First-principles data

According to DFT-LDA, Y₄Al₄Ge₃Si [Amm2, #38] has a volume of the unit cell (24 atoms) of 457.2 Å³.

According to r²SCAN, Zr₂Rh₃Pd₃ [Pmmm, #47] has a volume of the unit cell (Z = 1) of 124.6 Å³.

At the r2SCAN+rVV10 level, Y₂ZnNiSe₅ [Cmc2₁, #36] shows a volume of the unit cell of 767.9 Å³ and a number of atoms in the cell of 36.

According to PET-OMAD-S (machine-learned potential), TaMoAs₄ [P1, #1] has a volume of the unit cell (Z = 1) of 102.7 Å³.